{"compound": "Xe(100) (Fm-3m) grown on BaO(100) (Fm-3m)", "method": "r2SCAN+rVV10", "interfacial work of separation [J m⁻²]": 0.159, "shortest interatomic distance across the interface [Å]": 3.69, "dipole potential step across the interface [eV]": 0.000694}
{"compound": "HfZrGe2O8", "space_group": "I-4m2, No. 119", "method": "r²SCAN", "rms atomic displacement of hafnium per Cartesian direction at 0 K [Å]": 0.027, "rms atomic displacement of zirconium per Cartesian direction at 0 K [Å]": 0.031, "rms atomic displacement of germanium per Cartesian direction at 0 K [Å]": 0.032, "rms atomic displacement of oxygen per Cartesian direction at 0 K [Å]": 0.056}
{"compound": "Ca2PdAu", "space_group": "Fm-3m", "system": "-0.5% biaxial strain in the (110) plane", "method": "PET-OMat-S (machine-learned potential)", "lowest zone-centre optic mode frequency (negative when imaginary) [cm⁻¹]": 47.82}
{"compound": "CaIrO3-type NaCoF3", "method": "r2SCAN+U", "bulk modulus K [GPa]": 71}
{"compound": "Sr2Ir3PdAs4", "space_group": "P-4m2, No. 115", "method": "r²SCAN", "11 component of the elastic stiffness tensor in Voigt notation [GPa]": 192, "12 component of the elastic stiffness tensor in Voigt notation [GPa]": 81.9, "13 component of the elastic stiffness tensor in Voigt notation [GPa]": 101, "33 component of the elastic stiffness tensor in Voigt notation [GPa]": 200, "44 component of the elastic stiffness tensor in Voigt notation [GPa]": 48.9, "66 component of the elastic stiffness tensor in Voigt notation [GPa]": 16.6}
{"compound": "SrYIr4", "space_group": "F-43m, No. 216", "method": "r²SCAN", "abs. cross section per particle volume (small sphere in water, 400–700 nm) [μm²/μm³]": 13, "abs. cross section per particle volume (small sphere in water, 700–1350 nm) [μm²/μm³]": 2.3}
{"compound": "ThCr2Si2-type SmNi2As2", "method": "r²SCAN", "avg. Bader vol. (Sm) [Å3]": 18.0, "avg. Bader vol. (Ni) [Å3]": 12.6, "avg. Bader vol. (As) [Å3]": 19.1}
{"compound": "Y6MnSi2S14", "space_group": "P3, No. 143", "method": "r2SCAN and PBEsol+U", "effective e33 along the optimum direction [C/m2]": 1.90, "maximum longitudinal piezoelectric coefficient d33* [pC/N]": 48.9, "maximum shear piezoelectric coefficient d [pC/N]": 53.9, "absolute hydrostatic piezoelectric constant dh [pC/N]": 9.4, "longitudinal g_max [mV m/N]": 165, "maximum thickness-mode electromechanical coupling coefficient k_t² [%]": 18.4}
{"compound": "Sm2Ru3Ge5", "space_group": "Ibam, No. 72", "method": "r²SCAN", "DOS at EF [per eV per atom]": 0.15}
{"compound": "BeCd3O4", "space_group": "I-42m", "method": "r2SCAN+D3(BJ)", "remark": "doubtful", "mean clamped-ion dielectric constant": 5.139, "long-wavelength refractive index n∞ averaged over polarisation directions": 2.267}
{"compound": "Y2CuGe2O8", "space_group": "Cm, No. 8", "method": "r²SCAN", "total magnetic moment per atom [μ_B/atom]": 0.0}
{"compound": "Co3Pd5", "space_group": "P4/mmm, No. 123", "system": "(001) biaxial strain, ε = +3%", "method": "MEAM (force field)", "mean atomic volume [A^3/atom]": 14}